| Formula | Space group | System | Method | Result |
|---|---|---|---|---|
| TaAlGe (tantalum aluminum germanide) | C2/c | - | r2SCAN | states at Fermi level with spin-orbit coupling 0.29 per eV per atom |
| rock-salt MgS | - | - | r2SCAN | lattice thermal conductivity along a at 300 K by the Boltzmann equation in r2SCAN 16.96 W/(m K); lattice thermal conductivity along b at 300 K by the Boltzmann equation in r2SCAN 16.96 W/(m K); lattice thermal conductivity along c at 300 K by the Boltzmann equation in r2SCAN 16.96 W/(m K); free path beyond which half of the heat is carried at 300 K by the Boltzmann equation in r2SCAN 18.1 nm; mean lattice thermal conductivity with one isotope of each element at 300 K by the Boltzmann equation in r2SCAN 17.87 W/(m K); share of the heat-carrying phonons' scattering that is by four-phonon collisions in r2SCAN at 300 K 21.1 % |
| MgMn4S8 (magnesium manganese sulfide) | R-3m | - | HSE06 | computed least direct gap 1.24 eV |
| GePS | Pnna | - | r2SCAN+rVV10 | energy of formation -0.23 eV per atom |
| Sn5Te6 (tin telluride) | C2/m | temperature: 300 | r2SCAN | share of the heat-carrying phonons' scattering that is by four-phonon collisions at 300 K by the Boltzmann equation in r2SCAN 13.9 %; free path beyond which half of the heat is carried at 300 K by the Boltzmann equation in r2SCAN 10.7 nm; rise in the lattice thermal conductivity in r2SCAN at 300 K with one isotope of each element 0.4 % |
| Rb2NaAcCl6 (rubidium sodium actinium chloride) | P21/c | - | r2SCAN+rVV10 | field gradient Vzz (Rb) -1.77 ×10²¹ V/m²; field gradient's asymmetry (Rb) 0.36; quadrupole coupling size (Rb) 5.72 MHz; highest NQR line (Rb) 2.92 MHz; field gradient Vzz (Na) 0.15 ×10²¹ V/m²; field gradient's asymmetry (Na) 0.84 |
| La2Cu15Zn2 | R-3m | - | r2SCAN | reflectance (450 nm) 55 %; reflectance (550 nm) 62 %; reflectance (633 nm) 70 %; reflectance (650 nm) 73 % |
| LaTi2Al20 | Fd-3m | - | LAK | energy of formation -0.23 eV per atom |